Compound  Symmetry  Method  Result
Lu6TeO12  R-3  HSE06  volume of the unit cell (hexagonal axes) 736.4 Å³; number of formula units Z 3
YGa₂AlN₄  I4̄  LDA  conventional cell volume 197.0 Å³; number of formula units Z 2
Hg₅Te₃  P3m1  r2SCAN  unit cell volume 276.2 Å³; number of atoms in the cell 8
MnFeZn₄  P4/mmm  PET-OMat-S (machine-learned potential)  unit-cell volume (Z = 1) 81.54 Å³
CuPd  P3m1  vdW-DF3-opt2  unit-cell volume 53.61 Å³; number of atoms in the cell 4
Sc₂Rh₆B  Fm3̄m  MACE-MPA-0 (machine-learned potential)  unit cell volume 519.4 Å³; number of atoms in the cell 36
CaYS₂  P4/mmm  r2SCAN  volume of the conventional unit cell 87.13 Å³; number of formula units Z 1
Ti15TeO32  P1  r2SCAN  unit-cell volume 510.2 Å³; number of formula units Z 1
AgRhS₂  R3̄m  MACE-MPA-0 (machine-learned potential)  volume of the conventional unit cell (hexagonal axes, 12 atoms) 241.3 Å³; volume per atom 20.11 Å³
Ni  Fm-3m  SCAN  volume of the conventional unit cell (4 atoms) 41.78 Å³
GeCr₂SiSe₆  R3  rVV10  cell volume (hexagonal axes) 686.9 Å³; number of formula units Z 3
CaZn₂Sn  Fm3̄m  PET-MAD-S 1.6 (machine-learned potential)  unit-cell volume (Z = 4) 339.1 Å³